- NaTaF6 [Fm-3m]: HSE06 calculated direct gap Eg^dir 8.69 eV, calculated band gap with SOC 8.54 eV, calculated minimum vertical band gap in the presence of SOC 8.54 eV
- Cu2ScLuSi2 [P-6m2], 2/2 SL: PBEsol V/N 16 Å3/atom
- tellurium(IV) oxide (TeO2) [C2/c], point defect Sn_{Te}: r2SCAN+rVV10 with HSE06 band edges (remark: further charges may be stable) acceptor level (0/-1) above Ev 1.81 eV, acceptor level (0/-1) below Ec 1.96 eV, double acceptor level (-1/-2) above Ev 2.35 eV, double acceptor level (-1/-2) below Ec 1.42 eV
- SiSe2 [P21/c], O on Se's site, site 4e at 0.16 0.03 0.2, in the growth that favours it most: r2SCAN+rVV10 with HSE06 band edges formation energy in the 0 charge state with the Fermi level at the valence band maximum 0.71 eV
- interface of PbZr0.25Ti0.75O3 with KNbO3 grown on KNbO3(001): a dielectric-dependent hybrid + SOC valence band offset Ev(first layer) − Ev(second layer) 0.803 eV, calculated bandgap of the first layer 2.48 eV, calculated bandgap of the second layer 2.89 eV
- C28H20Br2HgN8O2 [P-1]: r2SCAN+rVV10 shifted to the HSE06 gap refractive index at 589 nm for light polarized at 30° to a 1.67, refractive index at 589 nm in a direction 31° from the b axis 2.08, 589 nm refractive index for polarization 31° off the c-axis 2.44
- magnesium chloride bromide (MgBrCl) [P21/m]: r2SCAN+rVV10 shortest Mg–Cl bond length 2.51 Å, shortest Mg–Br bond length 2.66 Å
- FeRbCl3 [C2/c]: r2SCAN+U formation energy from the elements -1.7 eV per atom
- Cu4LaGe2 [Cmmm]: r²SCAN electric field gradient Vzz at La -1.60 ×10²¹ V/m², La quadrupolar asymmetry parameter ηQ 0.87, La quadrupolar coupling constant CQ (absolute value) 7.96 MHz, max. NQR freq. (La) 1.57 MHz, electric field gradient Vzz at Ge 10.3 ×10²¹ V/m², Ge quadrupolar asymmetry parameter ηQ 0.03
- Zn2CuAu [Pmmn], -0.8% isotropic strain within the (001) plane: PBEsol lowest ω_opt(Γ) (< 0 if imaginary) 65.32 cm-1
- PdCa2P [P21/m]: r²SCAN average Bader volume per Ca atom 14.8 Å3, average Bader volume per Pd atom 31.0 Å3, average Bader volume per P atom 31.1 Å3
- In5Gd3O12 [R-3]: HSE06 calculated direct gap Eg^dir 3.35 eV